DFT results

Calculations on hexagonal C2 Sb1 Si1 Ti4 (P-6m2, hexagonal) with PBEsol+DMFT yield an electronic specific heat coefficient Cel/T of 10.320 mJ/(mol K²).
With PBEsol+DMFT, we obtain for rhombohedral Cu3 Ni5 (R-3m, rhombohedral) an electronic specific heat coefficient Cel/T of 61.880 mJ/(mol K²).
Calculations on orthorhombic Co3 Fe1 (Pmmn, orthorhombic) (under 5 GPa pressure) with PBEsol+DMFT yield an electronic specific heat coefficient Cel/T of 43.72 mJ/(mol K²).
Calculations on Sc2Co3RhSn2 (Fmmm) with PBEsol+DMFT (remark: doubtful: the result may owe much to the strain of another method's geometry) yield an electronic specific heat coefficient Cel/T of 40.760 mJ/(mol K²).
Calculations on Mn3ZnGe2 (P6/mmm) with PBEsol+DMFT yield an electronic specific heat coefficient Cel/T of 66.36 mJ/(mol K²).
Calculations on the D019 Co3Pt(0001) surface (6.1 Å thin film) with PBEsol+DMFT yield an electronic specific heat coefficient Cel/T of 116.56 mJ/(mol K²).
With PBEsol+DMFT, we obtain for the rhombohedral nickel(II) telluride(11-20) surface (NiTe) (R3m, rhombohedral) (10.3 Å thin film) an electronic specific heat coefficient Cel/T of 3.532 mJ/(mol K²).
With PBEsol+DMFT, we obtain for orthorhombic Al6 Co2 Ni3 Ru1 (Pmm2, orthorhombic) an electronic specific heat coefficient Cel/T of 18.54 mJ/(mol K²).
With PBEsol+DMFT, we obtain for hexagonal Fe3 Ir1 (P63/mmc, hexagonal) (+3% biaxial (0001) strain at constant perpendicular cell length) an electronic specific heat coefficient Cel/T of 20.708 mJ/(mol K²).
With PBEsol+DMFT, we obtain for tetragonal Mn2 Pd1 V3 (P4/mmm, tetragonal) an electronic specific heat coefficient Cel/T of 10.284 mJ/(mol K²).
With PBEsol+DMFT, we obtain for ScRuNiSn (F-43m) an electronic specific heat coefficient Cel/T of 9.332 mJ/(mol K²).
With PBEsol+DMFT, we obtain for tetragonal Nb1 Ta1 W6 (P4/mmm, tetragonal) (ε_biax = +1% in the (001) plane) (remark: doubtful: the k-mesh, or the interpolation on it, may be too coarse) an electronic specific heat coefficient Cel/T of 6.992 mJ/(mol K²).
With PBEsol+DMFT, we obtain for triclinic Au2 Co2 Ni1 Pt3 (P-1, triclinic) an electronic specific heat coefficient Cel/T of 133.36 mJ/(mol K²).
With PBEsol+DMFT, we obtain for monoclinic C4 Co1 Y3 (C2/m, monoclinic) an electronic specific heat coefficient Cel/T of 4.936 mJ/(mol K²).
Calculations on rhombohedral Ba2 Co1 Ga1 (R3m, rhombohedral) (+0.5% [11-20] uniaxial strain) with PBEsol+DMFT yield an electronic specific heat coefficient Cel/T of 11.536 mJ/(mol K²).
With PBEsol+DMFT, we obtain for the (10-10) surface of CoPtCu4 (P-3m1) (6.7 Å film) an electronic specific heat coefficient Cel/T of 50.256 mJ/(mol K²).